Calculated properties

Cu9ZnGa2 (space group P4/mmm, No. 123); DFT-r2SCAN (remark: doubtful: it includes the strain energy of another functional's geometry); formation enthalpy -0.1 eV per atom
RhInGa (space group Pnma, No. 62); DFT-r2SCAN; formation enthalpy -0.5 eV per atom
InBiO2 (space group C2/m, No. 12); DFT (LDA) (remark: doubtful: it includes the strain energy of another functional's geometry); formation enthalpy -1.5 eV per atom
Hf3PtS8 (space group P2/m, No. 10), sheet, layer number N = 1; MACE-MPA-0+D3(BJ) (machine-learned potential); formation enthalpy -1.2 eV per atom